r2SCAN run on MoPt4 [Immm] finished: rigidity modulus = 115 GPa, tensile modulus = 303 GPa
r2SCAN run on tetragonal RhGa3 [P42/mnm] finished: occupation n_4d per Rh atom = 8.4, Rh 4d-band center vs. EF (occupied states) = -3.78 eV, occupation n_4s per Ga atom = 1.1, Ga 4s-band center vs. EF (occupied states) = -6.83 eV, occupation n_4p per Ga atom = 1.9, Ga 4p-band center vs. EF (occupied states) = -4.15 eV
r2SCAN run on Zr5Ru4Zn [P4/mmm] finished: occupation n_4d per Zr atom = 3.0, Zr 4d-band center vs. EF (occupied states) = -2.70 eV, occupation n_4d per Ru atom = 7.4, Ru 4d-band center vs. EF (occupied states) = -2.79 eV, occupation n_3d per Zn atom = 9.9, Zn 3d-band center vs. EF (occupied states) = -7.43 eV
r2SCAN run on tetragonal Ta2Nb2Rh [I4/mmm] finished: unscreened Drude plasma frequency ħω_p = 4.84 eV, smallest eigenvalue of the unscreened plasma frequency tensor = 3.92 eV, lowest plasmon excitation energy = 21.33 eV, Q_LSP (−ε′/ε″) at 633 nm = 0.51, percentage of solar radiation absorbed by an opaque slab = 32 %, fraction of daylight transmitted by a 10-nm-thick film = 18 %
r2SCAN run on Y6CoIr [Pmc21] finished: net magnetization = 0.00 μB per atom
r2SCAN run on orthorhombic VGe [Cmcm] finished: logarithmic derivative of the magnetic moment with respect to volume = 5.54, bulk modulus of elasticity = 118 GPa
r2SCAN run on Au4GaSn5 [Immm] finished: bulk modulus = 67 GPa
r2SCAN run on tetragonal Y5GeSi2 [I4/mcm] finished: atomic volume = 24.5 Å3/atom
r2SCAN run on BeCdSi2P4 [I-4], at 600 K finished: phonon frequency below which 50% of the heat is carried for a grain size of 100 nm = 90 cm⁻¹, phonon frequency below which 90% of the heat is carried for a grain size of 100 nm = 239 cm⁻¹
r2SCAN run on tetragonal Sc2Hf2CoIrCu2 [P-4m2] (remark: doubtful: it includes the strain energy of another functional's geometry) finished: enthalpy of mixing ΔH_mix from the F-43m end members ScHfIrCu and ScHfCoCu = 19.05 meV/atom
r2SCAN with HSE06 band edges run on rhombohedral BaSiF6 [R-3m], F-site vacancy finished: number of unpaired electrons in the +1 charge state = 0.00, number of unpaired electrons in the 0 charge state = 1, number of unpaired electrons in the -1 charge state = 0.00
r2SCAN and r2SCAN+rVV10 run on tetragonal AgAlSiTe4 [I-4] finished: highest polar LO phonon frequency = 369 cm⁻¹
r2SCAN+rVV10 run on orthorhombic LaY3Sb4 [Cmmm] finished: computed band-gap energy = 0.00 eV
PET-OMat-S (machine-learned potential) run on NiAs-type BaO [P63/mmc], -1.2% uniaxial strain along [1-100] finished: lowest zone-center optical phonon frequency (negative if imaginary) = 78.09 cm⁻¹
r2SCAN run on orthorhombic MnFeAl2 [Pmm2] finished: shortest Fe–Al bond length = 2.60 angstrom, shortest Mn–Al bond length = 2.61 angstrom
r2SCAN run on monoclinic K3NaHf2O6 [C2/m] finished: computed smallest direct gap = 5.13 eV, bandgap calculated with spin–orbit coupling (SOC) = 5.10 eV